First-principles data

## VMoGaC [P-6m2]
r²SCAN results
log moment slope with log volume: 6.33
hydrostatic bulk modulus: 196 GPa